{"compound": "monoclinic CrTi2S6 (chromium titanium sulfide)", "space_group": "C2/m, No. 12", "method": "r2SCAN+rVV10", "exfoliation energy [meV Å⁻²]": 19.1, "E_exf per atom [meV per atom]": 62, "E_exf (lower-energy stacking) [meV Å⁻²]": 21.8, "monolayer DOS at E_F [per eV per atom]": 0.18, "work function W of the 2D sheet [eV]": 6.56}
{"compound": "orthorhombic InGaSe3 (indium gallium selenide)", "space_group": "Cmc21, No. 36", "method": "r2SCAN+rVV10", "exfoliation energy [meV Å⁻²]": 16.4, "E_exf per atom [meV per atom]": 41, "single-layer ionisation potential [eV]": 6.44, "χ (monolayer) [eV]": 4.64}
{"compound": "Au2TeS", "space_group": "Cm", "method": "r2SCAN+rVV10", "exfoliation energy [meV Å⁻²]": 28.3, "E_exf per atom [meV per atom]": 170, "vacuum potential jump across the isolated layer [eV]": 0.96, "monolayer thickness excluding van der Waals radii [Å]": 2.76}
{"compound": "orthorhombic Hf-Zr-Bi compound Hf3ZrBi4", "space_group": "Pmmn, No. 59", "method": "r2SCAN+rVV10", "exfoliation energy [meV Å⁻²]": 31.0, "E_exf per atom [meV per atom]": 114, "monolayer DOS at E_F [per eV per atom]": 0.52, "work function W of the 2D sheet [eV]": 4.56, "monolayer thickness excluding van der Waals radii [Å]": 4.52}